Compound & Method & Remark & Bulk electronic dielectric constant of the film material normal to the interface \\
\hline
Pn-3m SiC2N4(111), distorted by relaxation, on P63/mmc Co(10-10) & r2SCAN+rVV10 & this method missed its lab check & 2.49 \\